Calculated properties

BaTa7O9 (P4/mmm) by HSEsol => volume of the unit cell (Z = 1) 212.4 Å³
NdZr3Ta2 (Cmcm, #63) by r2SCAN => volume of the conventional unit cell (Z = 24) 3334 Å³, volume per atom 23.15 Å³